DFT results

crystal, space group, theory, optical reflectivity R at 450 nm [%], optical reflectivity R at 550 nm [%], optical reflectivity R at 633 nm [%], optical reflectivity R at 650 nm [%]
tetragonal Y2Mg2Ag, I4/mmm, r2SCAN meta-GGA, 54, 64, 62, 63
CaZr2H7, I4mm, r2SCAN meta-GGA, 37, 36, 38, 40
tetragonal SrNi2As2, P4/nmm, r2SCAN meta-GGA, 24, 45, 52, 53
tetragonal Pd5SiBi, P4/mmm, r2SCAN meta-GGA, 56, 58, 61, 61